Calculated properties

## Ag2TeI4 in I4/m
AM05 results
reciprocal of the direction-averaged inverse hole effective mass: 1.865 m_e
Hill-averaged shear modulus GH: 4.33 GPa
Young's modulus (Voigt–Reuss–Hill average): 8.33 GPa
elastic stiffness coefficient c11: 10.15 GPa
elastic stiffness coefficient c12: -6.48 GPa

## calcium arsenide (Ca₃As₂) in No. 194
GGA-PBEsol results
reciprocal of the direction-averaged inverse hole effective mass: 1.387 m_e
Hill-averaged shear modulus GH: 15.47 GPa
Young's modulus (Voigt–Reuss–Hill average): 40.83 GPa
elastic stiffness coefficient c11: 61.13 GPa
elastic stiffness coefficient c12: 37.38 GPa

## CuAgSiSe₃ in No. 4
r2SCAN meta-GGA results
reciprocal of the direction-averaged inverse hole effective mass: 0.824 m_e
highest Γ-point phonon frequency of the simulation cell: 436.4 cm^-1
Cu₂SiSe₃–Ag₂SiSe₃ mixing energy (Cmc21 endmembers as reference): 2.964 meV atom⁻¹

## Ga5P4As in I-4m2
r2SCAN+SOC results
reciprocal of the direction-averaged inverse hole effective mass: 0.213 m_e

## ordered Cs₀.₅K₀.₅MgSb₀.₅As₀.₅ in No. 44
mBEEF results
reciprocal of the direction-averaged inverse hole effective mass: 0.627 m_e
CsKMg₂Sb₂–CsKMg₂As₂ mixing energy (P4mm endmembers as reference): 8.754 meV atom⁻¹

## calcium pyroantimonate (Ca₂Sb₂O₇) in No. 12
AM05 results
reciprocal of the direction-averaged inverse hole effective mass: 2.311 m_e

## Rb₃InI₄ in No. 65
TASK results
remark: doubtful
reciprocal of the direction-averaged inverse hole effective mass: 5.105 m_e

## As₂SSe₂ in No. 12, at 0.5 GPa
mTASK results
reciprocal of the direction-averaged inverse hole effective mass: 0.487 m_e

## antimony pentachloride (SbCl₅) in No. 14, at 4 GPa
vdW-DF-cx results
reciprocal of the direction-averaged inverse hole effective mass: 2.080 m_e

## Pb₃AsO₄F₃ in No. 1
GGA-PBEsol results
remark: doubtful
reciprocal of the direction-averaged inverse hole effective mass: 1.681 m_e

## NaLiZnS₂ in No. 156, +1.5% biaxial strain in the (0001) plane
BLYP+D3 results
reciprocal of the direction-averaged inverse hole effective mass: 0.779 m_e
strain energy: 2.943 meV atom⁻¹
average in-plane normal stress (+ tensile, − compressive): 1.556 GPa

## cadmium silicon phosphide (CdSiP₂) in No. 122, -2.4% uniaxial strain along [110], other dimensions held
vdW-DF-cx results
reciprocal of the direction-averaged inverse hole effective mass: 0.282 m_e
experiment: unstrained CdSiP2 (chalcopyrite, I-42d): hole mass = 0.7 m_e

## KScSiSe₂S₂ in No. 4
r2SCAN meta-GGA results
reciprocal of the direction-averaged inverse hole effective mass: 1.338 m_e

## CuYS₂ in No. 115
MGGAC results
remark: doubtful
reciprocal of the direction-averaged inverse hole effective mass: 1.569 m_e

## MgHfIrIn in No. 216
TM results
reciprocal of the direction-averaged inverse hole effective mass: 0.573 m_e

## Cd4HgSeTe4 in Cm
r2SCAN meta-GGA results
reciprocal of the direction-averaged inverse hole effective mass: 0.169 m_e